DFT results

According to DFT-r2SCAN, Ho3Rh9Sn3Si2 [P-62m] (remark: 4f levels left out) has an E_above_hull of 0.0 meV per atom, a D(EF) of 0.18 per eV per atom, a bare Sommerfeld coefficient of 7.3 mJ/(mol K²), a mass density of 10.7 g/cm^3 and a DFT+SOC formation energy of -0.952 eV/atom. According to DFT-r2SCAN, Sc5MgAu4 [P4/mmm] has an E_above_hull of 63 meV per atom, a cohesive energy Ec of 4.25 eV/atom, a D(EF) of 0.69 per eV per atom, a bare Sommerfeld coefficient of 16.2 mJ/(mol K²), a mass density of 8.58 g/cm^3 and a DFT+SOC formation energy of -0.722 eV/atom. According to PBEsol+DMFT, Lu4FeMg3 [P4/mmm] has an electronic specific heat coefficient of 13.456 mJ/(mol K²). At the PBEsol+DMFT level, dimanganese nitride (Mn2N) [P6_3/mmc] (+1.2% biaxial strain in the (0001) plane) shows an electronic specific heat coefficient of 9.456 mJ/(mol K²). At the DFT-PBEsol level, K2PtCl4 [P4/mmm] shows a standard entropy at 298.15 K of 277.06 J/(mol K). According to DFT-r2SCAN, Ba4SrB3N6 [Im-3m] has an E_above_hull of 47 meV per atom, a cohesive energy Ec of 5.24 eV/atom, a D(EF) of 0.67 per eV per atom, a bare Sommerfeld coefficient of 22.1 mJ/(mol K²) and a mass density of 4.88 g/cm^3. At the DFT-r2SCAN level, InGa2Al2Sb5 [I-4m2] shows a mean linear expansion coefficient α at room temperature of 4.866 10⁻⁶/K, a Grüneisen γ(300 K) of 0.597, a constant-pressure heat capacity at room temperature of 234.8 J/(mol K) and a standard entropy at 298.15 K of 374.8 J/(mol K). According to PBEsol+DMFT, TaTiC2 [P4/mmm] has an electronic specific heat coefficient of 2.896 mJ/(mol K²). According to DFT-r2SCAN, Rb3Na2MgF9 [P-3m1] has an E_above_hull of 64 meV per atom, a cohesive energy Ec of 3.65 eV/atom, a D(EF) of 0.91 per eV per atom, a bare Sommerfeld coefficient of 31.9 mJ/(mol K²) and a mass density of 3.53 g/cm^3. According to PBEsol+DMFT, V2NiRh [Cmcm] (+1% uniaxial strain along [100]) has an electronic specific heat coefficient of 17.280 mJ/(mol K²). According to r2SCAN+U, ZrV3O9 [Cc] has a CV at 50 K of 49 J/(mol K), a CV at 100 K of 112 J/(mol K), a CV at 200 K of 195 J/(mol K), a CV at 298 K of 239 J/(mol K), a CV at 600 K of 294 J/(mol K) and a CV at 1000 K of 312 J/(mol K). At the PBEsol+DMFT level, CuWS4 [P2/c] shows an electronic specific heat coefficient of 7.980 mJ/(mol K²). According to PBEsol+DMFT, CoCu2Al4 [Cm] has an electronic specific heat coefficient of 7.056 mJ/(mol K²). According to DFT-r2SCAN, La2PdPt6B [R-3m] has an E_above_hull of 71 meV per atom, a cohesive energy Ec of 6.09 eV/atom, a D(EF) of 0.70 per eV per atom, a bare Sommerfeld coefficient of 16.4 mJ/(mol K²), a mass density of 13.85 g/cm^3 and a DFT+SOC formation energy of -0.832 eV/atom. According to PBEsol+DMFT, CoNiPdInSb [Pmm2] (1 + 1 superlattice) has an electronic specific heat coefficient of 16.725 mJ/(mol K²). According to r2SCAN, harmonic, at constant volume, PuMnAl2 [Cmcm] has a harmonic heat capacity CV at 298 K (r2SCAN) of 91.6 J/(mol K). At the PBEsol+DMFT level, V2MoS8 [Cmm2] shows an electronic specific heat coefficient of 12.32 mJ/(mol K²). According to PBEsol+DMFT, Fe2AlS2 [I4/mmm] (on the lattice of Fe2TlS2) has an electronic specific heat coefficient of 4.705 mJ/(mol K²). According to DFT-r2SCAN, V3NiP4 [Pm] has an E_above_hull of 64 meV per atom, a cohesive energy Ec of 4.78 eV/atom, a D(EF) of 0.34 per eV per atom, a bare Sommerfeld coefficient of 6.48 mJ/(mol K²) and a mass density of 5.26 g/cm^3. At the r2SCAN+rVV10 level, Y2MnCo [R3m] shows an E_above_hull of 147 meV per atom, a cohesive energy Ec of 4.25 eV/atom, a D(EF) of 0.48 per eV per atom, a bare Sommerfeld coefficient of 4.56 mJ/(mol K²) and a mass density of 5.21 g/cm^3. According to DFT-r2SCAN, PdPtAgAu [R3m] has an E_above_hull of 55 meV per atom, a cohesive energy Ec of 4.06 eV/atom, a D(EF) of 0.63 per eV per atom, a bare Sommerfeld coefficient of 5.88 mJ/(mol K²), a mass density of 15.6 g/cm^3 and a DFT+SOC formation energy of -0.043 eV/atom. At the DFT-r2SCAN level, Sr3Cu9Si2 [Immm] shows an E_above_hull of 86 meV per atom, a cohesive energy Ec of 3.68 eV/atom, a D(EF) of 0.35 per eV per atom, a bare Sommerfeld coefficient of 11.6 mJ/(mol K²) and a mass density of 5.80 g/cm^3. In experiments on Ni3S4 (Fd-3m), the standard entropy is 186.6 J/(mol K) (298 K). According to DFT-r2SCAN, Ni3S4 [Fd-3m] has a lattice vibrational entropy at 50 K of 7.0 J/(mol K), a lattice vibrational entropy at 100 K of 36.4 J/(mol K), a lattice vibrational entropy at 200 K of 107.1 J/(mol K), a lattice vibrational entropy at 298 K of 163.8 J/(mol K), a lattice vibrational entropy at 600 K of 277.2 J/(mol K) and a lattice vibrational entropy at 1000 K of 364.7 J/(mol K). According to DFT-PBEsol, YScV2O8 [I-4m2] has a one-third of the trace of the high-frequency dielectric tensor of 4.714, a mean linear expansion coefficient α at room temperature of 5.096 10⁻⁶/K, a Grüneisen γ(300 K) of 0.893, a constant-pressure heat capacity at room temperature of 223.4 J/(mol K), a standard entropy at 298.15 K of 229.6 J/(mol K) and a n_avg (long-wavelength limit, mean over directions) of 2.171.